Simulation summary

We ran DFT (r2SCAN) on InAlO3 in Pnma and found that its cell volume (20 atoms) is 195.8 Å³.

When Bi4 Ni3 in C2/m is calculated with SevenNet-l3i5 (machine-learned potential), the cell volume (Z = 2) is 296.2 Å³ and the volume per atom is 21.16 Å³.

We ran r2SCAN+D3(BJ)-ATM on ScHfPtPd in F-43m and found that its cell volume (Z = 4) is 284.9 Å³.

We ran PET-OMat-S (machine-learned potential) on Ta2 W3 in I4/mmm and found that its cell volume (Z = 2) is 168.9 Å³ and its volume per atom is 16.89 Å³.

We ran DFT (r2SCAN) on ordered ZnSe0.5Te0.5 in P3m1 and found that its cell volume (4 atoms) is 102.5 Å³.

When ordered PbTe0.25Se0.75 in Pm-3m is calculated with DFT (PBEsol), the cell volume (8 atoms) is 236.2 Å³.

We ran DFT (r2SCAN) on CaY2Au3 in P4/mmm and found that its cell volume is 139.8 Å³, its number of formula units Z is 1 and its volume per atom is 23.30 Å³.

When Mo1 Ru2 Ti3 in Cmmm is calculated with PET-OMat-S (machine-learned potential), the cell volume is 180.0 Å³ and the number of formula units Z is 2.

We ran r2SCAN+rVV10 on Pt1 Rh5 in Cmmm and found that its cell volume is 166.0 Å³ and its number of atoms in the cell is 12.

When Cu3 S2 Tl1 in C2/m is calculated with DFT (r2SCAN), the cell volume (Z = 4) is 431.8 Å³ and the volume per atom is 17.99 Å³.

When ordered Mg0.5Zn0.5O in P4/mmm is calculated with DFT (PBEsol), the cell volume (4 atoms) is 38.19 Å³.

When Co1 Sb1 Te1 in Pmn21 is calculated with r2SCAN+rVV10, the cell volume (Z = 2) is 123.9 Å³.

We ran DFT (r2SCAN) on Co1 Mo2 Ni1 in I4/mmm and found that its cell volume is 103.8 Å³, its number of formula units Z is 2 and its volume per atom is 12.97 Å³.

When NiAs-type palladium antimonide is calculated with DFT (r2SCAN), the cell volume (4 atoms) is 82.52 Å³ and the volume per atom is 20.63 Å³.

When hcp Co in P63/mmc is calculated with optB88-vdW, the cell volume (2 atoms) is 21.54 Å³.

When alpha-quartz GeO2 in P3221 is calculated with rigid-ion Morse (force field), the cell volume (Z = 3) is 149.6 Å³.

We ran PET-OMat-S (machine-learned potential) on cubic germanium selenide and found that its cell volume (8 atoms) is 182.3 Å³.

We ran DFT (PBEsol) on half-Heusler ErPdSb and found that its cell volume (Z = 4) is 270.0 Å³.

We ran DFT (r2SCAN) on Nb2 O6 Sc1 in P21/c and found that its cell volume (18 atoms) is 213.7 Å³.

When Ac1 Al1 Pt1 in P213 is calculated with DFT (r2SCAN), the cell volume is 308.0 Å³ and the number of formula units Z is 4.

When SrMgBi in I4/mmm is calculated with DFT (PBEsol), the cell volume is 365.3 Å³ and the number of formula units Z is 4.

When erbium oxyfluoride in Cmme is calculated with PET-OMat-S (machine-learned potential), the cell volume (12 atoms) is 138.0 Å³.

When Ni1 P2 Si1 in R3m is calculated with PET-OMat-S (machine-learned potential), the cell volume (hexagonal axes, 12 atoms) is 204.1 Å³.

When Cl2 I1 K3 in P-6m2 is calculated with DFT (PBE), the cell volume is 221.7 Å³ and the number of atoms in the cell is 6.

We ran DFT (r2SCAN) on K2CuP in Cmcm and found that its cell volume (16 atoms) is 416.2 Å³ and its volume per atom is 26.01 Å³.

We ran DFT (PBE) on K2NiF4-type Sr2HfO4 and found that its cell volume is 216.9 Å³ and its number of formula units Z is 2.

We ran CHGNet 0.3.0 (machine-learned potential) on LiMnO2 in R3m (remark: not the ground state) and found that its cell volume (hexagonal axes) is 118.7 Å³, its number of formula units Z is 3 and its volume per atom is 9.889 Å³.

We ran DFT (PBEsol) on Ag2 In1 Mg1 Sr12 in Cmmm and found that its cell volume is 1322 Å³ and its number of formula units Z is 2.

We ran DFT (r2SCAN) on Al3 As5 B2 in Imm2 and found that its cell volume is 379.0 Å³, its number of formula units Z is 2 and its volume per atom is 18.95 Å³.

When Mo2 Ta3 W1 in P4/mmm is calculated with vdW-DF3-opt1, the cell volume is 98.67 Å³ and the number of atoms in the cell is 6.

We ran DFT (PBEsol) on C3 Ge1 Pb3 Sn1 in R3m and found that its cell volume (hexagonal axes) is 494.1 Å³ and its number of atoms in the cell is 24.

When F3 K1 O9 Ta4 in P213 is calculated with DFT (r2SCAN), the cell volume is 1180 Å³ and the number of formula units Z is 4.